Calculated properties

Q: What does r2SCAN, harmonic give for W2Te3O15 (space group #167) (element: Te)?
A: The lowest zone-center optical phonon frequency from r2SCAN (imaginary modes shown as negative) is 70 cm^-1, the highest optical phonon frequency at the Gamma point calculated with r2SCAN without LO/TO splitting is 1028 cm^-1, the max. phonon freq. (r2SCAN) is 1028 cm^-1, the ⟨ωph⟩ (r2SCAN) is 407 cm^-1, the upper-to-lower edge frequency ratio of the lowest phonon band gap (r2SCAN, 1 if no gap) is 1.15 and the DFT-r2SCAN zero point energy is 75.7 meV per atom.

Q: What does PET-OMat-S (machine-learned potential) give for Al3NP2 (space group #156) (biaxially strained by -1.6% in the (11-20) plane)?
A: The strain energy Es is 5.442 meV per atom and the mean biaxial stress (tension positive) is -3.257 GPa.

Task: estimate the r2SCAN+rVV10 result for CdSeO4 (space group #31).
Answer: theoretical minimum direct band gap 3.15 eV

Task: estimate the HSE06 result for Sc2S3 (space group #70).
Answer: net magnetization 0.0 μ_B/atom